Crystal & Symmetry & Theory & Result \\
\hline
tetragonal HfTi2Ta & No. 123 & r²SCAN & avg. Bader charge (Hf) -0.01 e; avg. Bader charge (Ti) 0.61 e; avg. Bader charge (Ta) -1.20 e \\
tetragonal YFe2P2 & No. 139 & r2SCAN+rVV10 & formation energy -0.93 eV per atom \\
rhombohedral La3Rh7Pt2 & No. 166 & r²SCAN & hyperbolic bandwidth 0.00 eV; average interband contribution to Im(ε) in the 800–2500 nm range 57 \\
Y4Pd15Sn & P4/mmm & r²SCAN & DOS(EF) (with SOC) 0.27 per eV per atom \\
NaCuCo2F8 & Cmmm & r2SCAN+U & plasma frequency ωp 0.94 eV; Fermi velocity vF (rms) 0.79 ×10⁵ m/s; resistivity–mean free path product (ρλ) 59.6 ×10⁻¹⁶ Ω m²; smallest principal plasma frequency 0.35 eV; ωp,max 1.36 eV; ρ0λ along the best axis 37.5 ×10⁻¹⁶ Ω m² \\
tetragonal Ba3Lu2O7 & No. 139 & r²SCAN & lowest zone-center optical phonon frequency (negative if imaginary) 59.48 cm⁻¹ \\
monoclinic Ag2Al2SeS3 & No. 5 & r²SCAN & highest lattice vibrational frequency 486 cm⁻¹; frequency of the highest longitudinal optical (LO) mode at the Γ point 486 cm⁻¹; mean vibrational frequency 215 cm⁻¹; Debye temperature from the first moment of the phonon density of states 412 K; widest phononic band gap 53 cm⁻¹; energy of zero-point lattice vibrations 39.9 meV atom⁻¹ \\
tetragonal Pd7InGe2 & No. 139 & r²SCAN & number of electrons in occupied 4s states per Ge atom 1.4; occupied Ge 4s band centre relative to EF -9.62 eV; number of electrons in occupied 4p states per Ge atom 2.7; occupied Ge 4p band centre relative to EF -4.33 eV \\